DFT results

When Dy2OS2 (space group P2_1/c, monoclinic) (at 600 K) is calculated with r²SCAN, the cubic-to-harmonic force ratio in percent at classical thermal displacements is 22, the percent of heat-carrying phonon scattering due to four-phonon processes is 8 and the coherences' conductivity κC as a percentage of total lattice thermal conductivity is 16. When CdCl2-type NiCl2 (space group R-3m) (at 300 K) is calculated with r²SCAN+U+rVV10, the cubic-to-harmonic force ratio in percent at classical thermal displacements is 18, the percent of heat-carrying phonon scattering due to four-phonon processes is 8 and the coherences' conductivity κC as a percentage of total lattice thermal conductivity is 1. When ZnCoF6 (space group R-3, rhombohedral) (at 300 K) is calculated with r²SCAN+U, the cubic-to-harmonic force ratio in percent at classical thermal displacements is 18, the percent of heat-carrying phonon scattering due to four-phonon processes is 9 and the coherences' conductivity κC as a percentage of total lattice thermal conductivity is 5. We ran r²SCAN on CaAlAsO (space group P6_3mc, hexagonal) (at 600 K) and found that its cubic-to-harmonic force ratio in percent at classical thermal displacements is 25, its percent of heat-carrying phonon scattering due to four-phonon processes is 14 and its coherences' conductivity κC as a percentage of total lattice thermal conductivity is 4. We ran r²SCAN on olivine-type Mg2GeSe4 (at 300 K) and found that its cubic-to-harmonic force ratio in percent at classical thermal displacements is 18, its percent of heat-carrying phonon scattering due to four-phonon processes is 6 and its coherences' conductivity κC as a percentage of total lattice thermal conductivity is 9. We ran r²SCAN on Cu13Ge3WS16 (space group P-43n) (at 300 K) and found that its cubic-to-harmonic force ratio in percent at classical thermal displacements is 21, its percent of heat-carrying phonon scattering due to four-phonon processes is 15 and its coherences' conductivity κC as a percentage of total lattice thermal conductivity is 9. When Y2MgZrO6 (space group P2_1/c, monoclinic) (at 300 K) is calculated with r²SCAN, the cubic-to-harmonic force ratio in percent at classical thermal displacements is 14, the percent of heat-carrying phonon scattering due to four-phonon processes is 11 and the coherences' conductivity κC as a percentage of total lattice thermal conductivity is 16. When L12 Ni3Sn (space group Pm-3m, cubic) (at 600 K) is calculated with r²SCAN, the cubic-to-harmonic force ratio in percent at classical thermal displacements is 23, the percent of heat-carrying phonon scattering due to four-phonon processes is 20 and the coherences' conductivity κC as a percentage of total lattice thermal conductivity is 5. When C22H12MnO8 (space group P-1, triclinic) (at 300 K) is calculated with r²SCAN+rVV10, the cubic-to-harmonic force ratio in percent at classical thermal displacements is 12, the percent of heat-carrying phonon scattering due to four-phonon processes is 27 and the coherences' conductivity κC as a percentage of total lattice thermal conductivity is 38. We ran r²SCAN on EuHCl (space group P4/nmm) (at 600 K) and found that its cubic-to-harmonic force ratio in percent at classical thermal displacements is 29, its percent of heat-carrying phonon scattering due to four-phonon processes is 13 and its coherences' conductivity κC as a percentage of total lattice thermal conductivity is 7. We ran r²SCAN on Sc2SeO6 (space group P321, trigonal) (at 600 K) and found that its cubic-to-harmonic force ratio in percent at classical thermal displacements is 17, its percent of heat-carrying phonon scattering due to four-phonon processes is 7 and its coherences' conductivity κC as a percentage of total lattice thermal conductivity is 28. We ran r²SCAN on BaZnTe2O7 (space group Ama2, orthorhombic) (at 300 K) and found that its cubic-to-harmonic force ratio in percent at classical thermal displacements is 14, its percent of heat-carrying phonon scattering due to four-phonon processes is 9 and its coherences' conductivity κC as a percentage of total lattice thermal conductivity is 11. We ran r²SCAN on hexagonal samarium orthophosphate (at 300 K) and found that its cubic-to-harmonic force ratio in percent at classical thermal displacements is 12, its percent of heat-carrying phonon scattering due to four-phonon processes is 8 and its coherences' conductivity κC as a percentage of total lattice thermal conductivity is 5. We ran r²SCAN on SrAl2S4 (space group Cccm) (at 600 K) and found that its cubic-to-harmonic force ratio in percent at classical thermal displacements is 23, its percent of heat-carrying phonon scattering due to four-phonon processes is 15 and its coherences' conductivity κC as a percentage of total lattice thermal conductivity is 10. We ran r²SCAN+rVV10 on RbCdBr3 (rubidium cadmium bromide) (space group Pnma, orthorhombic) (at 300 K) and found that its cubic-to-harmonic force ratio in percent at classical thermal displacements is 28, its percent of heat-carrying phonon scattering due to four-phonon processes is 11 and its coherences' conductivity κC as a percentage of total lattice thermal conductivity is 27. We ran r²SCAN on Be2TeSe (space group P-4m2, tetragonal) (at 600 K) and found that its cubic-to-harmonic force ratio in percent at classical thermal displacements is 23, its percent of heat-carrying phonon scattering due to four-phonon processes is 15 and its coherences' conductivity κC as a percentage of total lattice thermal conductivity is 0.00. When CsRb3Mg2Pb2 (space group Pm, monoclinic) (at 300 K) is calculated with r²SCAN, the cubic-to-harmonic force ratio in percent at classical thermal displacements is 26, the percent of heat-carrying phonon scattering due to four-phonon processes is 16 and the coherences' conductivity κC as a percentage of total lattice thermal conductivity is 12. We ran r²SCAN+U on AgNiFeF6 (space group P-31c) (at 300 K) and found that its cubic-to-harmonic force ratio in percent at classical thermal displacements is 22, its percent of heat-carrying phonon scattering due to four-phonon processes is 17 and its coherences' conductivity κC as a percentage of total lattice thermal conductivity is 18. We ran r²SCAN on Ca2Pt3O8 (space group R-3m, rhombohedral) (at 300 K) and found that its cubic-to-harmonic force ratio in percent at classical thermal displacements is 13, its percent of heat-carrying phonon scattering due to four-phonon processes is 3 and its coherences' conductivity κC as a percentage of total lattice thermal conductivity is 1. We ran r²SCAN on La6MoO12 (space group R-3, rhombohedral) (at 600 K) and found that its cubic-to-harmonic force ratio in percent at classical thermal displacements is 21, its percent of heat-carrying phonon scattering due to four-phonon processes is 10 and its coherences' conductivity κC as a percentage of total lattice thermal conductivity is 34. When alpha-quartz-type gallium orthoarsenate (at 600 K) is calculated with r²SCAN, the cubic-to-harmonic force ratio in percent at classical thermal displacements is 22, the percent of heat-carrying phonon scattering due to four-phonon processes is 42 and the coherences' conductivity κC as a percentage of total lattice thermal conductivity is 27. We ran r²SCAN on KNaZnP2O7 (space group P2_1/c, monoclinic) (at 300 K) and found that its cubic-to-harmonic force ratio in percent at classical thermal displacements is 15, its percent of heat-carrying phonon scattering due to four-phonon processes is 27 and its coherences' conductivity κC as a percentage of total lattice thermal conductivity is 45. We ran r²SCAN on BiAlO3 (space group Pcca, orthorhombic) (at 300 K) and found that its cubic-to-harmonic force ratio in percent at classical thermal displacements is 14, its percent of heat-carrying phonon scattering due to four-phonon processes is 11 and its coherences' conductivity κC as a percentage of total lattice thermal conductivity is 11. We ran r²SCAN+U on Sr(VO)2(PO4)2 (space group Fdd2, orthorhombic) (at 600 K) and found that its cubic-to-harmonic force ratio in percent at classical thermal displacements is 19, its percent of heat-carrying phonon scattering due to four-phonon processes is 14 and its coherences' conductivity κC as a percentage of total lattice thermal conductivity is 27.